formula  space group  case  theory  a-axis lattice thermal conductivity [W/(m K)]  lattice contribution to the b-axis thermal conductivity [W/(m K)]  LTC along the c-axis [W/(m K)]
triclinic KSSbSe  P-1, No. 2  at 300 K  r2SCAN+rVV10  1.3  1.3  1.8